Simulation summary

Crystal	Symmetry	Functional	Unit-cell volume [Å³]	Number of atoms in the cell
orthorhombic As₃Ga₅N₂	Imm2, no. 44	MACE-MPA-0 (machine-learned potential)	368.5	20